## tetragonal As$_2$CuO$_6$ (No. 136)
r2SCAN+U results
unit cell volume: 168.8 Å³
number of atoms in the cell: 18

## monoclinic As$_2$Se$_3$Sn$_3$Te$_3$ (No. 12)
MACE-MPA-0 (machine-learned potential) results
unit cell volume (Z = 2): 620.2 Å³

## orthorhombic Cd$_3$MgSe$_2$Te$_2$ (No. 35)
PET-OMAD-S (machine-learned potential) results
unit cell volume: 491.2 Å³
number of atoms in the cell: 16
volume per atom: 30.70 Å³

## delafossite AgInO2 (R-3m)
HSE06+D3 results
unit cell volume (hexagonal axes): 172.6 Å³
number of formula units Z: 3